Computed values

[harmonic phonons (r2SCAN+U, with PBEsol+U's Born charges)] Mn2Li7O6F3 (space group C2/m): mean phonon wavenumber at the r²SCAN+U level = 390 1/cm, highest r2SCAN+U phonon frequency = 729 1/cm, vibrational zero-point energy at the r2SCAN+U level = 72.5 meV/atom, phonon heat capacity at 298 K in the harmonic approximation (r2SCAN+U) = 333 J/(mol K)
[harmonic phonons (r2SCAN+U, with PBE+U's Born charges)] rutile-type nickelous fluoride (NiF2): mean phonon wavenumber at the r²SCAN+U level = 291 1/cm, highest r2SCAN+U phonon frequency = 553 1/cm, vibrational zero-point energy at the r2SCAN+U level = 54.2 meV/atom, phonon heat capacity at 298 K in the harmonic approximation (r2SCAN+U) = 62.4 J/(mol K); vs experiment: heat capacity 64.2 J/(mol K) (rutile, 300 K)
[harmonic phonons (r2SCAN+U, with PBE+U's Born charges)] calcite-type FeBO3 (space group R-3c): mean phonon wavenumber at the r²SCAN+U level = 540 1/cm, highest r2SCAN+U phonon frequency = 1344 1/cm, vibrational zero-point energy at the r2SCAN+U level = 100.5 meV/atom, phonon heat capacity at 298 K in the harmonic approximation (r2SCAN+U) = 77.5 J/(mol K)
[harmonic phonons (r2SCAN+U, with PBE+U's Born charges)] MnNiF6 (space group R-3): mean phonon wavenumber at the r²SCAN+U level = 327 1/cm, highest r2SCAN+U phonon frequency = 711 1/cm, vibrational zero-point energy at the r2SCAN+U level = 60.9 meV/atom, phonon heat capacity at 298 K in the harmonic approximation (r2SCAN+U) = 159.2 J/(mol K)
[harmonic phonons (r2SCAN+U, with PBE+U's Born charges)] Li2NiF4 (space group Pbam): mean phonon wavenumber at the r²SCAN+U level = 302 1/cm, highest r2SCAN+U phonon frequency = 613 1/cm, vibrational zero-point energy at the r2SCAN+U level = 56.2 meV/atom, phonon heat capacity at 298 K in the harmonic approximation (r2SCAN+U) = 144.2 J/(mol K)
[harmonic phonons (r2SCAN+U, with PBE+U's Born charges)] MnSr2O4 (space group I4/mmm): mean phonon wavenumber at the r²SCAN+U level = 316 1/cm, highest r2SCAN+U phonon frequency = 782 1/cm, vibrational zero-point energy at the r2SCAN+U level = 58.7 meV/atom, phonon heat capacity at 298 K in the harmonic approximation (r2SCAN+U) = 141.4 J/(mol K)
[harmonic phonons (r2SCAN+U, with PBE+U's Born charges)] double perovskite WCoBa2O6: mean phonon wavenumber at the r²SCAN+U level = 305 1/cm, highest r2SCAN+U phonon frequency = 812 1/cm, vibrational zero-point energy at the r2SCAN+U level = 56.7 meV/atom, phonon heat capacity at 298 K in the harmonic approximation (r2SCAN+U) = 203 J/(mol K)
[harmonic phonons (r2SCAN+U, with PBE+U's Born charges)] hexagonal FeInO3 (space group P63/mmc): mean phonon wavenumber at the r²SCAN+U level = 346 1/cm, highest r2SCAN+U phonon frequency = 670 1/cm, vibrational zero-point energy at the r2SCAN+U level = 64.4 meV/atom, phonon heat capacity at 298 K in the harmonic approximation (r2SCAN+U) = 97.0 J/(mol K)
[harmonic phonons (r2SCAN+U, with PBEsol+U's Born charges)] MnNi3O4 (space group C2/m): mean phonon wavenumber at the r²SCAN+U level = 311 1/cm, highest r2SCAN+U phonon frequency = 559 1/cm, vibrational zero-point energy at the r2SCAN+U level = 57.8 meV/atom, phonon heat capacity at 298 K in the harmonic approximation (r2SCAN+U) = 163.2 J/(mol K)
[harmonic phonons (r2SCAN+U, with PBEsol+U's Born charges)] KCo4(PO4)3 (space group Pnnm): mean phonon wavenumber at the r²SCAN+U level = 443 1/cm, highest r2SCAN+U phonon frequency = 1204 1/cm, vibrational zero-point energy at the r2SCAN+U level = 82.4 meV/atom, phonon heat capacity at 298 K in the harmonic approximation (r2SCAN+U) = 346 J/(mol K)